First-principles data

CdZn3Te4 (space group R3m), +4.5% strain along [11-20], no Poisson relaxation by PBEsol (remark: without LO-TO splitting) => highest-frequency Γ mode without LO–TO splitting 185 1/cm
ZrCu5Al7 (space group C2), neutral Al vacancy (VAl) (next to 7 Al, 6 Cu and 1 Zr), 26-atom supercell, elemental reference states by r²SCAN => defect formation energy 1.77 eV
HgCdO2 (space group C2/m), O 1s photoelectron line, reference: IrO2, in space group 136 by r²SCAN => core-electron binding energy (CEBE) measured from the VB top 528.46 eV, core-level shift (CLS) -1.54 eV, initial-state core-level shift -2.33 eV, final-state contribution to the CLS 0.79 eV
indium monoarsenide, substitutional Er on the In site, in the growth that favours it most by r²SCAN+rVV10 with HSE06 band edges => defect formation enthalpy with the Fermi energy at midgap 1.64 eV
Sr24MoSi7O7N (space group P1) by r²SCAN+rVV10 => cell volume per atom 25.7 Å³/atom
Zn2SnSb2I2 (space group P-4m2), temperature: 600, bands: hse06, carriers: electrons, doping: 19 by perturbation theory (r²SCAN) => ε∞ (AMSET input) 8.0
Y2CoCuC (space group P4/mmm) by PBEsol => E_form -0.35 eV atom⁻¹
ScHf3 (space group Imm2) by r²SCAN => Vzz(Sc) 1.65 ×10²¹ V/m², asymmetry parameter of the electric field gradient at Sc 0.98, magnitude of the Sc quadrupole coupling constant 8.80 MHz, max. NQR freq. (Sc) 1.69 MHz
Sr2PdAu3As4 (space group P-4m2) by r²SCAN => density of states at the Fermi energy including spin-orbit interaction 0.37 per eV per atom
SrPtGa6 (space group P4/mmm) by r²SCAN => Vzz(Sr) 2.97 ×10²¹ V/m², asymmetry parameter of the electric field gradient at Sr 0.00, magnitude of the Sr quadrupole coupling constant 21.9 MHz, max. NQR freq. (Sr) 3.65 MHz
CrSi2-type niobium digermanide by r²SCAN => averaged Nb self-IFC 203 N/m, averaged Ge self-IFC 139 N/m
CsYVBr6 (space group P312) by r²SCAN+U+rVV10 => centroid of the occupied Br 4p PDOS (E_VBM = 0) -2.75 eV